First-principles data

## hafnium titanium antimonide Hf2TiSb (P4/mmm, #123)
PBEsol+DMFT results
linear specific heat coefficient γ: 18.336 mJ/(mol K²)

## ScV2 intermetallic (I4/mmm, #139), (110) surface plane, film thickness 9.0 Å
PBEsol+DMFT results
linear specific heat coefficient γ: 11.382 mJ/(mol K²)

## titanium nickel telluride Ti3NiTe6 (R-3, #148)
PBEsol+DMFT results
linear specific heat coefficient γ: 18.15 mJ/(mol K²)

## dimolybdenum nitride (Mo2N) (P42/mnm, #136)
PBEsol+DMFT results
linear specific heat coefficient γ: 6.627 mJ/(mol K²)

## ordered W0.8Mo0.2C (Amm2, #38)
PBEsol+DMFT results
linear specific heat coefficient γ: 0.734 mJ/(mol K²)

## barium cobalt zinc selenide Ba2CoZnSe6 (Fm-3m, #225)
PBEsol+DMFT results
linear specific heat coefficient γ: 46.31 mJ/(mol K²)

## NiZn7 intermetallic (Fm-3m, #225)
PBEsol+DMFT results
linear specific heat coefficient γ: 4.216 mJ/(mol K²)

## Fe3Ga intermetallic (Cmcm, #63)
PBEsol+DMFT results
linear specific heat coefficient γ: 90.80 mJ/(mol K²)

## titanium rhodium phosphide TiRhP (P-62m, #189)
PBEsol+DMFT results
linear specific heat coefficient γ: 3.378 mJ/(mol K²)

## VCr5 (Cmmm)
PBEsol+DMFT results
linear specific heat coefficient γ: 10.236 mJ/(mol K²)

## Ir2Ni intermetallic (I4/mmm, #139)
PBEsol+DMFT results
linear specific heat coefficient γ: 8.883 mJ/(mol K²)

## lanthanum rhodium gallium silicide LaRhGa4Si2 (P4/mmm, #123)
PBEsol+DMFT results
linear specific heat coefficient γ: 4.512 mJ/(mol K²)

## lanthanum scandium ruthenium oxide LaScRu2O6 (R3, #146)
PBEsol+DMFT results
linear specific heat coefficient γ: 74.96 mJ/(mol K²)

## LuCo intermetallic (Pm-3m, #221)
PBEsol+DMFT results
linear specific heat coefficient γ: 5.384 mJ/(mol K²)

## nickel indium antimonide Ni6InSb (P-6m2, #187)
PBEsol+DMFT results
linear specific heat coefficient γ: 15.744 mJ/(mol K²)

## Sc2NiAg intermetallic (P4/mmm, #123)
PBEsol+DMFT results
linear specific heat coefficient γ: 7.316 mJ/(mol K²)

## TaMn2In intermetallic (P4/mmm, #123)
PBEsol+DMFT results
linear specific heat coefficient γ: 55.28 mJ/(mol K²)

## yttrium cobalt nickel silicide Y2CoNi3Si4 (P-4m2, #115), (100)-plane biaxial strain: +1.5%, cell clamped out of plane
PBEsol+DMFT results
linear specific heat coefficient γ: 22.50 mJ/(mol K²)

## copper(II) carbodiimide (CuCN2) (Cmcm, #63), (100) surface plane, film thickness 4.5 Å
PBEsol+DMFT results
linear specific heat coefficient γ: 2.784 mJ/(mol K²)

## hafnium vanadium boride HfV2B6 (P6/mmm, #191)
PBEsol+DMFT results
linear specific heat coefficient γ: 10.728 mJ/(mol K²)

## Ir2Ni3 intermetallic (R-3m, #166)
PBEsol+DMFT results
linear specific heat coefficient γ: 26.205 mJ/(mol K²)

## LaPt2PdSi2 (P-3m1)
PBEsol+DMFT results
linear specific heat coefficient γ: 6.780 mJ/(mol K²)

## TiZr2Al intermetallic (I4/mmm, #139), keeping the ScZr2Al lattice
PBEsol+DMFT results
linear specific heat coefficient γ: 9.648 mJ/(mol K²)

## Ta10Nb3 intermetallic (P-1, #2), (010) surface plane, film thickness 10.8 Å
PBEsol+DMFT results
linear specific heat coefficient γ: 38.53 mJ/(mol K²)